First-principles data

r2SCAN gives alpha-zinc pyrovanadate (C2/c) a rms displacement at 298 K (Zn, a) of 0.106 Å, a rms displacement at 298 K (Zn, b) of 0.085 Å, a rms displacement at 298 K (Zn, c) of 0.090 Å, a rms displacement at 298 K (V, a) of 0.094 Å, a rms displacement at 298 K (V, b) of 0.094 Å and a rms displacement at 298 K (V, c) of 0.078 Å. r2SCAN gives SrCuScSe₃ (Cmcm) a rms displacement at 298 K (Sr, a) of 0.088 Å, a rms displacement at 298 K (Sr, b) of 0.107 Å, a rms displacement at 298 K (Sr, c) of 0.145 Å, a rms displacement at 298 K (Cu, a) of 0.120 Å, a rms displacement at 298 K (Cu, b) of 0.116 Å and a rms displacement at 298 K (Cu, c) of 0.116 Å. r2SCAN+rVV10 predicts that MoTeSe (R3m) has a rms displacement at 298 K (Mo, c) of 0.070 Å, a rms displacement at 298 K (Mo, perpendicular to c) of 0.072 Å, a rms displacement at 298 K (Te, c) of 0.076 Å, a rms displacement at 298 K (Te, perpendicular to c) of 0.078 Å, a rms displacement at 298 K (Se, c) of 0.075 Å and a rms displacement at 298 K (Se, perpendicular to c) of 0.080 Å. r2SCAN+U gives Li2VBr4 (Cmmm) a rms displacement at 298 K (Li, a) of 0.187 Å, a rms displacement at 298 K (Li, b) of 0.193 Å, a rms displacement at 298 K (Li, c) of 0.179 Å, a rms displacement at 298 K (V, a) of 0.119 Å, a rms displacement at 298 K (V, b) of 0.112 Å and a rms displacement at 298 K (V, c) of 0.108 Å. r2SCAN predicts that monoclinic yttrium oxytungstate has a rms displacement at 298 K (O, a) of 0.079 Å, a rms displacement at 298 K (O, b) of 0.077 Å and a rms displacement at 298 K (O, c) of 0.074 Å. r2SCAN+U predicts that inverse spinel NFO (Imma) has a rms displacement at 298 K (O, a) of 0.071 Å, a rms displacement at 298 K (O, b) of 0.071 Å and a rms displacement at 298 K (O, c) of 0.071 Å. r2SCAN gives Ca₂PtGaO₆ (P2₁/c) a rms displacement at 298 K (Ca, a) of 0.080 Å, a rms displacement at 298 K (Ca, b) of 0.077 Å, a rms displacement at 298 K (Ca, c) of 0.081 Å, a rms displacement at 298 K (Pt, a) of 0.051 Å, a rms displacement at 298 K (Pt, b) of 0.051 Å and a rms displacement at 298 K (Pt, c) of 0.050 Å. r2SCAN predicts that AgCuCdSiSe₄ (I4̄) has a rms displacement at 298 K (Si, c) of 0.101 Å, a rms displacement at 298 K (Si, perpendicular to c) of 0.099 Å, a rms displacement at 298 K (Se, c) of 0.117 Å and a rms displacement at 298 K (Se, perpendicular to c) of 0.118 Å. r2SCAN predicts that CdIn₂GeN₄ (I4̄2m) has a rms displacement at 298 K (Cd, c) of 0.091 Å, a rms displacement at 298 K (Cd, perpendicular to c) of 0.079 Å, a rms displacement at 298 K (In, c) of 0.075 Å, a rms displacement at 298 K (In, perpendicular to c) of 0.069 Å, a rms displacement at 298 K (Ge, c) of 0.063 Å and a rms displacement at 298 K (Ge, perpendicular to c) of 0.062 Å. r2SCAN predicts that BaGa₂O₄ (barium gallate) (Cmc2₁) has a rms displacement at 298 K (O, a) of 0.107 Å, a rms displacement at 298 K (O, b) of 0.101 Å and a rms displacement at 298 K (O, c) of 0.102 Å. r2SCAN gives C14 FeBe₂ (P6₃/mmc) a rms displacement at 298 K (Fe, c) of 0.054 Å, a rms displacement at 298 K (Fe, perpendicular to c) of 0.056 Å, a rms displacement at 298 K (Be, c) of 0.071 Å and a rms displacement at 298 K (Be, perpendicular to c) of 0.071 Å. r2SCAN gives Fe5B2 (Cmmm) a rms displacement at 298 K (Fe, a) of 0.059 Å, a rms displacement at 298 K (Fe, b) of 0.057 Å, a rms displacement at 298 K (Fe, c) of 0.058 Å, a rms displacement at 298 K (B, a) of 0.059 Å, a rms displacement at 298 K (B, b) of 0.067 Å and a rms displacement at 298 K (B, c) of 0.066 Å. r2SCAN predicts that TlBe₂(BO₃)F₂ (R32) has a rms displacement at 298 K (Tl, c) of 0.168 Å, a rms displacement at 298 K (Tl, perpendicular to c) of 0.148 Å, a rms displacement at 298 K (Be, c) of 0.133 Å, a rms displacement at 298 K (Be, perpendicular to c) of 0.078 Å, a rms displacement at 298 K (B, c) of 0.136 Å and a rms displacement at 298 K (B, perpendicular to c) of 0.063 Å. r2SCAN predicts that Ag₂PO₃F (silver monofluorophosphate) (C2/c) has a rms displacement at 298 K (O, a) of 0.147 Å, a rms displacement at 298 K (O, b) of 0.157 Å, a rms displacement at 298 K (O, c) of 0.166 Å, a rms displacement at 298 K (F, a) of 0.188 Å, a rms displacement at 298 K (F, b) of 0.180 Å and a rms displacement at 298 K (F, c) of 0.153 Å. r2SCAN+U gives FeOF (iron oxyfluoride) (Pmn2₁) a rms displacement at 298 K (F, a) of 0.091 Å, a rms displacement at 298 K (F, b) of 0.089 Å and a rms displacement at 298 K (F, c) of 0.101 Å. r2SCAN+rVV10 predicts that Mn₂GeSe₄ (I4̄2m) has a rms displacement at 298 K (Mn, c) of 0.131 Å, a rms displacement at 298 K (Mn, perpendicular to c) of 0.132 Å, a rms displacement at 298 K (Ge, c) of 0.107 Å, a rms displacement at 298 K (Ge, perpendicular to c) of 0.121 Å, a rms displacement at 298 K (Se, c) of 0.133 Å and a rms displacement at 298 K (Se, perpendicular to c) of 0.124 Å.